We ran r²SCAN+U on TiMnCsOF5 (space group Imma, #74) and found that its unit cell volume (Z = 4) is 582.5 Å³.